Simulation summary

At the r2SCAN+rVV10 level, Ag3CsTb2Te5 in Cmcm, no. 63 shows a hole mass (along a) of 0.18 m_e, a hole mass (along c) of 0.60 m_e and a hole mass (along b) of 1.4 m_e.
According to DFT (r2SCAN), CrRuIrGa in F-43m has a net magnetic moment of 0.00 μB/atom.
At the r2SCAN+U level, CeCo2CmO6 in P21 shows an other spins edge below the valence band top of 0.02 eV and an other spins edge above the conduction band bottom of 0.07 eV.
According to DFT (r2SCAN), La2Pd8Sb in Amm2, no. 38 has a reflectance (450 nm) of 53 %, a reflectance (550 nm) of 56 %, a reflectance (633 nm) of 58 % and a reflectance (650 nm) of 58 %.
At the PET-OMat-S (machine-learned potential) level, the (111) facet of In3Sn in Pm-3m, no. 221 (t_film = 8.1 Å) shows a surface energy of 0.28 J/m2.
According to r2SCAN with HSE06's shift, a-GeTaOx (Ge:Ta = 60:40) (remark: a learned potential made the glass) has a calculated Tauc gap of 5.068 eV and a refractive index at 633 nm of 1.842.
At the r2SCAN+U+rVV10 level, Cl8Cu2KTc in P-1, no. 2 shows a quadrupole coupling size (Cu) of 35.8 MHz, a highest NQR line (Cu) of 18.7 MHz, a field gradient Vzz (Tc) of -7.34 ×10²¹ V/m², a field gradient's asymmetry (Tc) of 0.33, a quadrupole coupling size (Tc) of 22.9 MHz and a highest NQR line (Tc) of 3.78 MHz.
According to DFT (r2SCAN), neutral antisite rhodium on the platinum sublattice (Rh_{Pt}) in BPt2Rh4Sc2 in I4/mmm, no. 139 (simulation box of 36 atoms) has a mean outward shift of the defect site's first shell of neighbours of -0.035 Å and a largest shift of a host atom of 0.035 Å.
According to PET-MAD-S 1.6 (machine-learned potential), Al4Ba2Si3Sn in P-4m2, no. 115 has a lowest optical phonon at the zone centre (negative if imaginary) of 65.19 cm⁻¹.
At the DFT (r2SCAN) level, AgCaF5 in P21/c, no. 14 shows a largest spin moment within a sphere of 0.85 μB and a best other order less best altermagnet of -3.3 meV per magnetic atom.
At the r2SCAN+rVV10 level, the (310) surface of AgSn4Se5 in I4/m shows a work function of 4.58 eV.
At the r2SCAN with spin–orbit coupling level, Ba5Bi2OTe in P4/mmm, no. 123 (remark: The undoped crystal's own electrons and holes change the coefficient by 10 μV/K or more up to 10¹⁸ per cm³ at 600 K and up to 10¹⁹ at 900 K, and the second set's often at heavier doping and lower temperature too. Those values hang on the gap, and on giving electrons and holes the same relaxation time. r2SCAN usually makes a gap too narrow) shows a undoped Seebeck coefficient with scattering by density of states (300 K) of 98 μV/K, a undoped Seebeck coefficient with scattering by density of states (600 K) of 90 μV/K and a undoped Seebeck coefficient with scattering by density of states (900 K) of 94 μV/K.